Simulation summary

According to rVV10, Nb4Si3GeSe4 in I-42m (remark: doubtful: the reference from which the result counts may be unsound) has an energy of mixing from NbSiSe and NbGeSe in the P4/nmm structure of 2.390 meV/atom.